First-principles data

crystal  symmetry  system  functional  electron mean free path λ (300 K) [nm]
3R-CaSi$_2$  #166  +2.4% uniaxial strain along [11-20]  DFT (PBEsol)  13.81
TiW$_7$  #229  -  DFT (PBEsol)  23.82